Simulation summary

Pd-Ag-Au compound Pd2AgAu in Fm-3m; EAM (force field); lowest optical phonon at the zone centre (negative if imaginary) 112.7 cm⁻¹
alpha-Pt2Si, -1.5% (001) biaxial strain; PET-MAD-S 1.6 (machine-learned potential); lowest optical phonon at the zone centre (negative if imaginary) 130.3 cm⁻¹
AsGa3P2 in I-4m2; DFT (PBEsol); lowest optical phonon at the zone centre (negative if imaginary) 82.10 cm⁻¹; mean lattice thermal conductivity at 300 K 37.05 W/(m K); lattice thermal conductivity across the c axis at 300 K 40.92 W/(m K); mean lattice thermal conductivity at 300 K with a single isotope of each element 38.19 W/(m K)
Pd-Ag-Sn compound Pd2AgSn in P-6m2; DFT (PBEsol); lowest optical phonon at the zone centre (negative if imaginary) 124.8 cm⁻¹